AuAg2NiIn (R3m) by PBEsol -> cell volume (hexagonal axes) 247.4 Å³, number of atoms in the cell 15, volume per atom 16.49 Å³
monoclinic Zr2PbGeS6Se2 (Cm) by vdW-DF3-opt1 -> unit cell volume (24 atoms) 555.5 Å³
Ti2RuB2 (P4/mbm) by rMS-RPBEl -> volume of the conventional unit cell 109.8 Å³, number of formula units Z 2
hexagonal Mo2SSe3 (P-6m2) by PBE+D3(BJ) -> unit-cell volume 229.1 Å³, number of formula units Z 2
rhombohedral MnGeTe3 (R-3) by PBE -> cell volume V (hexagonal axes) 876.6 Å³, number of formula units Z 6
cubic EuHg (Pm-3m) by HSE12s -> volume of the conventional unit cell 63.13 Å³, number of atoms in the cell 2
trigonal MgCoO2 (P3m1) by PET-OMat-S (machine-learned potential) (remark: not the ground state) -> cell volume V 49.01 Å³, number of formula units Z 1, volume per atom 12.25 Å³
orthorhombic In2GaP2Sb (Imm2) by r2SCAN -> volume of the conventional unit cell (Z = 2) 318.9 Å³
trigonal LiMnTe2 (P3m1) by r2SCAN -> volume of the conventional unit cell (Z = 1) 121.9 Å³, volume per atom 30.48 Å³
wurtzite GaN (P63mc) by PBEsol -> volume of the conventional unit cell (Z = 2) 45.44 Å³
rhombohedral TiNbCN (R3m) by PET-OMat-S (machine-learned potential) -> cell volume (hexagonal axes, 12 atoms) 127.3 Å³
orthorhombic Sr2YBiSe5 (Pnma) by r2SCAN -> conventional cell volume (36 atoms) 1068 Å³
Ba2SrSn2O7 (I4/mmm) by r2SCAN -> unit cell volume (Z = 2) 362.4 Å³, volume per atom 15.10 Å³
tetragonal SrPd2ZnAl (I-4m2) by PET-OMat-S (machine-learned potential) -> unit cell volume (Z = 2) 205.2 Å³
cubic CuSb2 (Pa-3) by r2SCAN -> volume of the conventional unit cell (12 atoms) 267.8 Å³
cubic DyRh3C (Pm-3m) by r2SCAN -> unit cell volume (Z = 1) 71.10 Å³